{"formula": "Er2O7Ti2 pyrochlore", "xc": "r²SCANh", "remark": "4f moments left out", "magnetic moment [μB/formula unit]": 0.00}
{"formula": "Bi6IO12", "sg": "R-3", "xc": "r2SCAN", "remark": "the magnetic order is undecided", "magnetic moment [μB/formula unit]": 1.00}
{"formula": "K3LaP6", "sg": "R-3c", "xc": "r²SCAN+rVV10", "magnetic moment [μB/formula unit]": 0.00}
{"formula": "F2Zn", "sg": "I-42d", "xc": "r2SCAN", "magnetic moment [μB/formula unit]": 0.00}
{"formula": "Al2AsCs2RbSe3", "sg": "Pnma", "xc": "r²SCAN+rVV10", "magnetic moment [μB/formula unit]": 0.00}
{"formula": "BLaPt2", "sg": "P6222", "xc": "r2SCAN", "magnetic moment [μB/formula unit]": 0.00}
{"formula": "F7LaZr", "sg": "Cmcm", "xc": "PBE0", "magnetic moment [μB/formula unit]": 0.00}
{"formula": "AsOYZn", "sg": "P4/nmm", "xc": "r2SCAN", "magnetic moment [μB/formula unit]": 0.00}
{"formula": "LiO10V4", "sg": "P1", "xc": "r²SCAN+U", "remark": "the magnetic order is undecided", "magnetic moment [μB/formula unit]": 0.00}
{"formula": "MnNi6Rh2", "sg": "C2/m", "xc": "r2SCAN", "magnetic moment [μB/formula unit]": 9.62}
{"formula": "AgGa2O6Zr", "sg": "Pc", "xc": "r2SCAN", "remark": "the magnetic order is undecided", "magnetic moment [μB/formula unit]": 0.09}
{"formula": "CoNiSi", "sg": "F-43m", "xc": "vdW-DF-cx", "remark": "another spin order may be lower", "magnetic moment [μB/formula unit]": 1.17}